IrY₃ (No. 63) by r²SCAN => unit-cell volume (Z = 4) 437.0 Å³